Computed values

When beta-BH4Na in P4_2/nmc is calculated with MS2, the energy of formation is -0.41 eV/atom. Experiment gives BH4Na (Fm-3m) a formation enthalpy of -188.6 kJ/mol (298 K). When BrI2LaNPu in C2/m is calculated with r2SCAN+rVV10, the energy of formation is -1.82 eV/atom. We ran r2SCAN+U on BaCdCoF6 in P-31c and found that its energy of formation is -2.98 eV/atom. When ClF6Na in R-3 is calculated with GGA-PBEsol, the energy of formation is -1.20 eV/atom. When Ge2HfN5Y in Pmc2_1 is calculated with r²SCAN, the energy of formation is -0.90 eV/atom. When Cu2GaTi in F-43m is calculated with SevenNet-0 (machine-learned potential), the energy of formation is -0.18 eV/atom. We ran r2SCAN+rVV10 on C16H13NO3 in P-1 and found that its energy of formation is -0.20 eV/atom. When PbTh(PO4)2 in P-1 is calculated with r²SCAN, the energy of formation is -2.81 eV/atom. When Na3InS3 in C2/c is calculated with r2SCAN+rVV10, the energy of formation is -1.18 eV/atom. When CaSbTi in P4/nmm is calculated with r²SCAN, the energy of formation is -0.81 eV/atom. We ran r2SCAN+rVV10 on Ni(H2PO2)2·6H2O in C2/c and found that its energy of formation is -1.10 eV/atom. When Pb2SeTe in Pmmn is calculated with HSE, the energy of formation is -0.49 eV/atom. We ran r²SCAN on Ag3CoNi4 in P4mm (remark: doubtful: it includes the strain energy of another functional's geometry) and found that its energy of formation is 0.23 eV/atom. We ran r²SCAN on CaNiAs2 in I-4m2 and found that its energy of formation is -0.75 eV/atom. We ran r²SCAN on MoNb4 in I4/m and found that its energy of formation is -0.06 eV/atom. We ran HSE on HgZn2Te3 in I-4m2 and found that its energy of formation is -0.49 eV/atom. We ran optB88-vdW on a two-dimensional crystal of BiGeScTe4 in R3m (1 layer) (remark: doubtful: it includes the strain energy of another functional's geometry) and found that its energy of formation is -0.50 eV/atom. We ran HSE on Rb2SeCl6 in Fm-3m and found that its energy of formation is -1.14 eV/atom. When NbO8ScSi2 in I-4 is calculated with LDA (remark: doubtful: it includes the strain energy of another functional's geometry), the energy of formation is -3.25 eV/atom. We ran GGA-PBEsol on K2BaIrO4 in I-4m2 and found that its energy of formation is -1.60 eV/atom. When Ca2GeNi2 in Fdd2 is calculated with r²SCAN, the energy of formation is -0.41 eV/atom. When InPdPtSr in R3m is calculated with r²SCAN, the energy of formation is -0.75 eV/atom. When CrF3O3RbV in P2_1/m is calculated with r2SCAN+U, the energy of formation is -2.74 eV/atom. We ran r²SCAN on ZrTaGe2Sb2 in P4mm and found that its energy of formation is -0.43 eV/atom. We ran r2SCAN+rVV10 on AlBi2K2Na in Ibam and found that its energy of formation is -0.49 eV/atom. When AlF2H2N in Cc is calculated with vdW-DF3-opt2, the energy of formation is -1.97 eV/atom. When FeI5LiNa in C2/c is calculated with r2SCAN+U+rVV10, the energy of formation is -0.78 eV/atom. When AlAuPd2 in P4/mmm is calculated with GGA-PBEsol, the energy of formation is -0.63 eV/atom. We ran r2SCAN+rVV10 on RbSmSe4 in P4/nbm and found that its energy of formation is -1.38 eV/atom. We ran r²SCAN on MgN4Ta2 in Fd-3m and found that its energy of formation is -1.26 eV/atom. We ran r²SCAN on AgIrO6Sr2 in P-1 and found that its energy of formation is -1.67 eV/atom. We ran r²SCAN on As4BaLaO2Ti4 in P4/mmm and found that its energy of formation is -1.81 eV/atom.